| Crystal | Space group | Case | Method | Remark | Result |
|---|---|---|---|---|---|
| Nb6EuCl18 | R-3 | 151Eu Mössbauer spectrum | r²SCAN+rVV10 | - | Eu Mössbauer shift δ (w.r.t. EuF3) -7.6 mm/s |
| Rb2GeBr4 | I4/mmm | - | r²SCAN+rVV10 shifted to the HSE06 gap | - | refractive index for 589 nm light polarised normal to the c axis 2.40; n_c(589 nm) 2.03 |
| KB3S5 | P1 | gap: G0W0, wavelength: 589, thickness: 500 | an independent-particle absorption spectrum (r²SCAN+rVV10, shifted to G0W0's gap) | - | calculated optical absorption edge minus bandgap 0.01 eV; real refractive index (589 nm) 2.09; optical anisotropy Δn (589 nm) 0.314 |
| zinc metasilicate ilmenite | - | +2% (10-10) biaxial strain | SG4 | - | m_e* 0.34 m_0 |
| Al5Rh2Zr | I4/mmm | - | r²SCAN | - | calculated E_g 0.00 eV |
| InLaOSe2 | Aem2 | - | r²SCAN | - | electron m* (∥ c) 0.76 m_0; m_e*[010] 0.77 m_0; a-axis electron effective mass 8.8 m_0 |
| CuHf6Te2(10-10) surface | P-62m | 19.5 Å thick layer | HSE | - | mean density of states in a window of roughly ±0.2 eV centred on E_F 0.617 states/eV per atom |
| ScCo2In | Pmma | - | r²SCAN | - | absolute value of the nuclear quadrupole coupling constant of indium 93.9 MHz; frequency of the uppermost In NQR line 14.5 MHz |
| RhPuAsH | P4/nmm | - | r²SCAN | - | shortest Pu–H distance 2.32 Å; shortest Rh–As distance 2.49 Å |
| CuYOTe(103) surface | P4/nmm | - | r²SCAN | perhaps lowered by a distortion | surface energy per unit area 0.61 J/m^2 |
| UAg2Cs2Te4 | C2/m | - | r²SCAN+rVV10 shifted to the HSE06 gap | - | long-wavelength index of refraction 2.60; ε_∞ 6.79; real refractive index (589 nm) 3.15; long-wavelength Δn 0.276; optical anisotropy Δn (589 nm) 0.697; direct-transition absorption onset at α = 1 × 10⁴ cm⁻¹ 1.66 eV |
| La3In2Ga3O12 | Ia-3d | at 300 K | r²SCAN | - | cubic anharmonicity of the forces at classical thermal amplitudes as a percentage of the harmonic term 16; percentage share of four-phonon interactions in the scattering of heat-conducting phonons 3; percentage contribution of tunneling to thermal conductivity 14 |